Calculated properties

| Formula | Symmetry | Case | Method | Remark | Result |
|---|---|---|---|---|---|
| LaCuSb2O7Cl | P4/mmm | at 3 gigapascals | PBEsol+SOC | doubtful: the average over energy may be far from the value at the Fermi level itself, and can even change the other way | density of states within about 0.4 eV of the Fermi energy 0.438 states/eV per atom |
| HfPd6Ag | P4/mmm | Pt substituting for Pd (next to 4 Ag and 8 Pd), 1 in 24 | OFR2 | - | density of states within about 0.4 eV of the Fermi energy 0.779 states/eV per atom |
| La4Sb3O4 | C2 | - | r²SCAN | - | density of states within about 0.4 eV of the Fermi energy 0.161 states/eV per atom |
| In2Al | Fddd | - | HSE06 | - | density of states within about 0.4 eV of the Fermi energy 0.397 states/eV per atom |
| YNiIn | Pnma | - | PBEsol | - | density of states within about 0.4 eV of the Fermi energy 0.634 states/eV per atom; relative energy vs. the P-62m polymorph 21.76 meV/atom |
| NiCu5 | Amm2 | neutral vacancy on the copper sublattice (VCu) (site 1 of 5), 36-atom supercell | PBEsol | - | density of states within about 0.4 eV of the Fermi energy 0.557 states/eV per atom |
| chromium gallium carbide MAX phase | P63/mmc | lead substitutional on gallium (PbGa), Pb doping level: 12.5% | HISS | - | density of states within about 0.4 eV of the Fermi energy 0.211 states/eV per atom; DOS spin polarization near EF 46.17 %; maximum spin magnetic moment on a single atom 3.036 μ_B |
| Ni5Ag3In4 | P3m1 | - | r²SCAN-L | - | density of states within about 0.4 eV of the Fermi energy 0.627 states/eV per atom |
| CaMg2Y3 | P4/mmm | Li substituting for Mg, 1 in 8 | r²SCAN | - | density of states within about 0.4 eV of the Fermi energy 1.112 states/eV per atom |
| Ti6VMoC4 | R3m | - | HSE06 | - | density of states within about 0.4 eV of the Fermi energy 0.501 states/eV per atom |
| Pt3Ni2CuAl6 | Cmmm | (001)-plane biaxial strain: -2.25%, cell clamped out of plane | PBEsol | - | density of states within about 0.4 eV of the Fermi energy 0.346 states/eV per atom; strain-induced change in total energy 16.64 meV/atom; average of the two in-plane principal stresses (tension taken as positive) -9.152 GPa |
| Ta5V3W2Ru2 | I4mm | - | r²SCAN | - | density of states within about 0.4 eV of the Fermi energy 0.624 states/eV per atom; highest Gamma-point phonon wavenumber of the calculated cell 284.9 cm^-1; mixing enthalpy with respect to P4/mmm Ta4WRu and P4/mmm V4WRu 45.37 meV/atom |
| Ti2CrIr | P4/mmm | manganese substitutional on chromium (MnCr), Mn doping level: 25% | mBEEF | - | density of states within about 0.4 eV of the Fermi energy 0.552 states/eV per atom; DOS spin polarization near EF -62.36 % |
| Hf2TiPd2Ni2Sb4 | Pm | at 8 gigapascals | HSE06 | doubtful: the run may have ended in a false, metastable or unconverged electronic or spin state | density of states within about 0.4 eV of the Fermi energy 0.235 states/eV per atom |
| Ba3Au3Ag2 | P21/m | palladium substitutional on silver (PdAg), 1/8 substitution | rev-vdW-DF2 | - | density of states within about 0.4 eV of the Fermi energy 0.427 states/eV per atom |
| Ba3Zn4Ge2 | C2/m | - | LDA | - | density of states within about 0.4 eV of the Fermi energy 0.620 states/eV per atom |